Computed values

C₁₆H₁₈CdN₁₂O₂S₂ in P1̄, No. 2 by r²SCAN+rVV10 shifted to the HSE06 gap => direct-transition absorption onset at α = 1 × 10⁴ cm⁻¹ 3.99 eV, calculated onset–gap separation (E_onset − E_gap) 0.03 eV, direct-transition absorption onset at α = 10 × 10⁴ cm⁻¹ 4.04 eV, α_dir(589 nm) 0.00 per μm, ideal PCE at 0.5 μm absorber thickness (direct transitions only) 0.0 %
Na3Tl3CrBr8 in C2/m by r²SCAN+U+rVV10 shifted to the HSE06 gap => direct-transition absorption onset at α = 1 × 10⁴ cm⁻¹ 2.91 eV, calculated onset–gap separation (E_onset − E_gap) 0.10 eV, direct-transition absorption onset at α = 10 × 10⁴ cm⁻¹ 5.56 eV, α_dir(589 nm) 0.00 per μm, ideal PCE at 0.5 μm absorber thickness (direct transitions only) 2.3 %
TmOCl in R3̄m, No. 166 by r²SCAN+rVV10 shifted to the HSE06 gap (remark: 4f levels left out) => direct-transition absorption onset at α = 1 × 10⁴ cm⁻¹ 6.52 eV, calculated onset–gap separation (E_onset − E_gap) 0.52 eV, direct-transition absorption onset at α = 10 × 10⁴ cm⁻¹ 7.06 eV, α_dir(589 nm) 0.00 per μm, ideal PCE at 0.5 μm absorber thickness (direct transitions only) 0.0 %
C18H20CuN4O6 in P-1 by r²SCAN+rVV10 shifted to the HSE06 gap => direct-transition absorption onset at α = 1 × 10⁴ cm⁻¹ 3.93 eV, calculated onset–gap separation (E_onset − E_gap) 0.13 eV, direct-transition absorption onset at α = 10 × 10⁴ cm⁻¹ 4.65 eV, α_dir(589 nm) 0.00 per μm, ideal PCE at 0.5 μm absorber thickness (direct transitions only) 0.1 %
Bi(TeO3)I in P21/c by r²SCAN+rVV10 shifted to the HSE06 gap => direct-transition absorption onset at α = 1 × 10⁴ cm⁻¹ 3.56 eV, calculated onset–gap separation (E_onset − E_gap) 0.26 eV, direct-transition absorption onset at α = 10 × 10⁴ cm⁻¹ 3.94 eV, α_dir(589 nm) 0.00 per μm, ideal PCE at 0.5 μm absorber thickness (direct transitions only) 1.2 %
C₆H₆N₄O₈ in P1̄, No. 2 by r²SCAN+rVV10 shifted to the HSE06 gap => direct-transition absorption onset at α = 1 × 10⁴ cm⁻¹ 4.63 eV, calculated onset–gap separation (E_onset − E_gap) 0.08 eV, direct-transition absorption onset at α = 10 × 10⁴ cm⁻¹ 5.05 eV, α_dir(589 nm) 0.00 per μm, ideal PCE at 0.5 μm absorber thickness (direct transitions only) 0.0 %
Tb(OH)₂Br in P2₁/m, No. 11 by r²SCAN+rVV10 shifted to the HSE06 gap (remark: 4f levels left out) => direct-transition absorption onset at α = 1 × 10⁴ cm⁻¹ 5.97 eV, calculated onset–gap separation (E_onset − E_gap) 0.77 eV, direct-transition absorption onset at α = 10 × 10⁴ cm⁻¹ 6.32 eV, α_dir(589 nm) 0.00 per μm, ideal PCE at 0.5 μm absorber thickness (direct transitions only) 0.0 %
MgFeV(P₂O₇)₂ in P1, No. 1 by r²SCAN+U shifted to the HSE06 gap => direct-transition absorption onset at α = 1 × 10⁴ cm⁻¹ 3.01 eV, calculated onset–gap separation (E_onset − E_gap) 0.02 eV, direct-transition absorption onset at α = 10 × 10⁴ cm⁻¹ 4.53 eV, α_dir(589 nm) 0.00 per μm, ideal PCE at 0.5 μm absorber thickness (direct transitions only) 1.7 %
C₁₀H₁₀F₆O in P1̄, No. 2 by r²SCAN+rVV10 shifted to the HSE06 gap => direct-transition absorption onset at α = 1 × 10⁴ cm⁻¹ 5.53 eV, calculated onset–gap separation (E_onset − E_gap) 0.11 eV, direct-transition absorption onset at α = 10 × 10⁴ cm⁻¹ 6.02 eV, α_dir(589 nm) 0.00 per μm, ideal PCE at 0.5 μm absorber thickness (direct transitions only) 0.0 %
Ca6AlCr3Si6O24 in C2/c by r²SCAN+U shifted to the HSE06 gap => direct-transition absorption onset at α = 1 × 10⁴ cm⁻¹ 5.45 eV, calculated onset–gap separation (E_onset − E_gap) 0.11 eV, direct-transition absorption onset at α = 10 × 10⁴ cm⁻¹ 6.52 eV, α_dir(589 nm) 0.00 per μm, ideal PCE at 0.5 μm absorber thickness (direct transitions only) 0.0 %
thallium strontium aluminum fluoride (TlSrAlF₆) in Imma, No. 74 by r²SCAN shifted to the HSE06 gap => direct-transition absorption onset at α = 1 × 10⁴ cm⁻¹ 6.61 eV, calculated onset–gap separation (E_onset − E_gap) 0.15 eV, direct-transition absorption onset at α = 10 × 10⁴ cm⁻¹ 6.71 eV, α_dir(589 nm) 0.00 per μm, ideal PCE at 0.5 μm absorber thickness (direct transitions only) 0.0 %
cesium silver lanthanum chloride (CsAgLaCl₅) in C2/c, No. 15 by r²SCAN+rVV10 shifted to the HSE06 gap => direct-transition absorption onset at α = 1 × 10⁴ cm⁻¹ 4.99 eV, calculated onset–gap separation (E_onset − E_gap) 0.11 eV, direct-transition absorption onset at α = 10 × 10⁴ cm⁻¹ 5.32 eV, α_dir(589 nm) 0.00 per μm, ideal PCE at 0.5 μm absorber thickness (direct transitions only) 0.0 %